First-principles data

Formula & Symmetry & Method & Result \\
\hline
HfZr3O8 & C222 & WC & unit cell volume 340.4 Å³; number of formula units Z 2; volume per atom 14.18 Å³ \\
Cu3MgCa2As3 & P6_3/mmc, No. 194 & r²SCAN+rVV10 & unit cell volume 330.7 Å³; number of atoms in the cell 18; volume per atom 18.37 Å³ \\
YCaGe2 & Amm2, No. 38 & r2SCAN meta-GGA & unit cell volume (Z = 2) 187.5 Å³ \\
BaAg2GeTe4 & I222, No. 23 & r2SCAN meta-GGA & unit cell volume 530.6 Å³; number of atoms in the cell 16 \\
Pb2YNbO6 & Fm-3m & DFT (PBEsol) & unit cell volume 577.3 Å³; number of formula units Z 4; volume per atom 14.43 Å³ \\
CoNaAsO4 & R-3, No. 148 & PBE+U & unit cell volume (hexagonal axes) 596.4 Å³; number of formula units Z 6 \\
Pb2Zn2S3Te & P3m1 & DFT (PBEsol) & unit cell volume 218.4 Å³; number of atoms in the cell 8; volume per atom 27.30 Å³ \\
Cr7W6 & R-3m, No. 166 & MACE-MPA-0 (machine-learned potential) & unit cell volume (hexagonal axes) 529.6 Å³; number of atoms in the cell 39 \\
Fe15V4Ti4Si9 & R3m, No. 160 & r2SCAN meta-GGA & unit cell volume (hexagonal axes, 96 atoms) 1060 Å³ \\
epsilon-titanium monoxide & - & DFT (PBEsol) & unit cell volume (Z = 3) 60.38 Å³; volume per atom 10.06 Å³ \\
Sc2MgGeO6 & P-3m1, No. 164 & GAM & unit cell volume (10 atoms) 127.3 Å³ \\
SnInAu2Ni & P3m1, No. 156 & DFT (PBE) & unit cell volume (5 atoms) 103.1 Å³ \\
PtFrO2 & Cmcm, No. 63 & PET-MAD-S 1.6 (machine-learned potential) & unit cell volume (16 atoms) 412.1 Å³ \\
Al4AgNi3 & Cmmm, No. 65 & DFT (PBE) & unit cell volume 212.1 Å³; number of formula units Z 2 \\
Fe4CaRbAs4 & P4/mmm, No. 123 & r2SCAN meta-GGA & unit cell volume 205.9 Å³; number of formula units Z 1; volume per atom 20.59 Å³ \\
NiCo5Pt2 & Immm, No. 71 & MACE-MPA-0 (machine-learned potential) & unit cell volume 198.0 Å³; number of atoms in the cell 16 \\
AlNaAsH & P6_3mc, No. 186 & HSE06 hybrid DFT & unit cell volume 149.8 Å³; number of formula units Z 2 \\
Hg2GeSe4 & I-4, No. 82 & DFT (PBEsol) & unit cell volume (Z = 2) 365.4 Å³ \\
Sn3Ge6Si & R3m & DFT-LDA & unit cell volume (hexagonal axes) 745.5 Å³; number of formula units Z 3 \\
epsilon-indium monoselenide & - & r²SCAN+rVV10 & unit cell volume 235.5 Å³; number of atoms in the cell 8 \\
Sr4Ca3Co4SnP8O32 & P1, No. 1 & r²SCAN+U & unit cell volume (52 atoms) 659.9 Å³; volume per atom 12.69 Å³ \\
GaMo2C & P-6m2, No. 187 & BLYP & unit cell volume 55.35 Å³; number of atoms in the cell 4 \\
Ti6C5 & C2/m, No. 12 & r2SCAN meta-GGA & unit cell volume 244.2 Å³; number of atoms in the cell 22 \\
Hf2Si3 & P-4m2, No. 115 & r2SCAN meta-GGA & unit cell volume (Z = 1) 88.20 Å³ \\